- Ni7Al (Fm-3m): r²SCAN CIE 1976 lightness 83, CIE a* 3, b* value 0.00, C* (CIELAB color) 3